## Mo3SeS5, sheet
r²SCAN+rVV10 results
remark: doubtful: it includes the strain energy of another functional's geometry
energy of mixing from MoSe2 and MoS2 as such sheets: 0.165 meV/atom